First-principles data

## BaCo2Sn8 in Cccm
DFT (r2SCAN) results
atomic volume: 25 Å³/atom

## HfMo2Si2C5 in R3m
hybrid DFT (HSE06) results
atomic volume: 12 Å³/atom

## Rb₂VI₅ in Cm, no. 8
r2SCAN+U+rVV10 results
atomic volume: 45 Å³/atom

## Be₃P₂ in Pn3̄m, no. 224
r2SCAN+rVV10 results
atomic volume: 13 Å³/atom

## LaFeIrSi₂ in F222, no. 22, F222 order
DFT (r2SCAN) results
atomic volume: 17 Å³/atom

## TiWCoCu in Pmmm, no. 47, +2% uniaxial strain along [001]
hybrid DFT (HSE06) results
atomic volume: 13 Å³/atom

## C15H15BrO3 in P21
r2SCAN+rVV10 results
atomic volume: 10 Å³/atom

## Rb3K2CuAsP in R3m
hybrid DFT (HSE06) results
atomic volume: 32 Å³/atom